Computed values

CuMgPdRh (space group F4̄3m, #216) by r2SCAN meta-GGA -> reflectance (450 nm) 58 %, reflectance (550 nm) 61 %, reflectance (633 nm) 62 %, reflectance (650 nm) 62 %
MgRh₄Sc₅ (space group P4/mmm, #123) by r2SCAN meta-GGA -> reflectance (450 nm) 33 %, reflectance (550 nm) 44 %, reflectance (633 nm) 54 %, reflectance (650 nm) 55 %
Ta3VC2As2 (space group P3m1) by r2SCAN meta-GGA -> reflectance (450 nm) 45 %, reflectance (550 nm) 52 %, reflectance (633 nm) 55 %, reflectance (650 nm) 55 %
Ag₃Ga₄Sr₂Zn (space group P4̄m2, #115) by r2SCAN meta-GGA -> reflectance (450 nm) 63 %, reflectance (550 nm) 68 %, reflectance (633 nm) 71 %, reflectance (650 nm) 72 %
LaMg₃Zn₃ (space group P6₃/m, #176) by r2SCAN meta-GGA -> reflectance (450 nm) 72 %, reflectance (550 nm) 71 %, reflectance (633 nm) 72 %, reflectance (650 nm) 72 %
CuMgSr₂ (space group Amm2, #38) by r2SCAN meta-GGA -> reflectance (450 nm) 59 %, reflectance (550 nm) 70 %, reflectance (633 nm) 71 %, reflectance (650 nm) 73 %
Cu₅Rh₃ (space group R3̄m, #166) by r2SCAN meta-GGA -> reflectance (450 nm) 64 %, reflectance (550 nm) 69 %, reflectance (633 nm) 71 %, reflectance (650 nm) 71 %
NbTiWZn (space group P4mm, #99) by r2SCAN meta-GGA -> reflectance (450 nm) 54 %, reflectance (550 nm) 54 %, reflectance (633 nm) 56 %, reflectance (650 nm) 57 %
Bi₄SY₅ (space group I4/m, #87) by r2SCAN+rVV10 -> reflectance (450 nm) 38 %, reflectance (550 nm) 40 %, reflectance (633 nm) 39 %, reflectance (650 nm) 39 %
AlSr (space group R3̄m, #166) by r2SCAN+rVV10 -> reflectance (450 nm) 45 %, reflectance (550 nm) 53 %, reflectance (633 nm) 59 %, reflectance (650 nm) 59 %
ScAg2Ga (space group F-43m) by r2SCAN meta-GGA -> reflectance (450 nm) 37 %, reflectance (550 nm) 48 %, reflectance (633 nm) 50 %, reflectance (650 nm) 52 %
ZnInGa (space group F-43m) by r2SCAN meta-GGA -> reflectance (450 nm) 83 %, reflectance (550 nm) 86 %, reflectance (633 nm) 87 %, reflectance (650 nm) 87 %
Mg₉Pd₂Y₃ (space group Immm, #71) by r2SCAN meta-GGA -> reflectance (450 nm) 55 %, reflectance (550 nm) 57 %, reflectance (633 nm) 66 %, reflectance (650 nm) 67 %
Ca2IrAl3 (space group R-3m) by r2SCAN meta-GGA -> reflectance (450 nm) 48 %, reflectance (550 nm) 55 %, reflectance (633 nm) 65 %, reflectance (650 nm) 64 %
Ag₂CaGa₂ (space group I4/mmm, #139) by r2SCAN meta-GGA -> reflectance (450 nm) 58 %, reflectance (550 nm) 68 %, reflectance (633 nm) 69 %, reflectance (650 nm) 68 %
Au₃BaPd₂ (space group P6/mmm, #191) by r2SCAN meta-GGA -> reflectance (450 nm) 50 %, reflectance (550 nm) 47 %, reflectance (633 nm) 52 %, reflectance (650 nm) 53 %
TiNi4Rh (space group F-43m) by r2SCAN meta-GGA -> reflectance (450 nm) 64 %, reflectance (550 nm) 64 %, reflectance (633 nm) 63 %, reflectance (650 nm) 64 %
As₂CaNi₂Zr (space group P6₃/mmc, #194) by r2SCAN meta-GGA -> reflectance (450 nm) 37 %, reflectance (550 nm) 41 %, reflectance (633 nm) 44 %, reflectance (650 nm) 46 %
TbPdSn (space group Pnma) by r2SCAN meta-GGA -> reflectance (450 nm) 38 %, reflectance (550 nm) 42 %, reflectance (633 nm) 48 %, reflectance (650 nm) 49 %
Y3MgAl8 (space group P3m1) by r2SCAN meta-GGA -> reflectance (450 nm) 62 %, reflectance (550 nm) 62 %, reflectance (633 nm) 60 %, reflectance (650 nm) 60 %
BaPtAg2 (space group R3m) by r2SCAN meta-GGA -> reflectance (450 nm) 46 %, reflectance (550 nm) 42 %, reflectance (633 nm) 44 %, reflectance (650 nm) 44 %
GeIn₂Pd₈ (space group Immm, #71) by r2SCAN meta-GGA -> reflectance (450 nm) 54 %, reflectance (550 nm) 60 %, reflectance (633 nm) 63 %, reflectance (650 nm) 64 %
CuGa₂La (space group Cmmm, #65) by r2SCAN meta-GGA -> reflectance (450 nm) 48 %, reflectance (550 nm) 50 %, reflectance (633 nm) 50 %, reflectance (650 nm) 51 %
BaLaSn (space group I4/mmm, #139) by r2SCAN meta-GGA -> reflectance (450 nm) 44 %, reflectance (550 nm) 41 %, reflectance (633 nm) 40 %, reflectance (650 nm) 39 %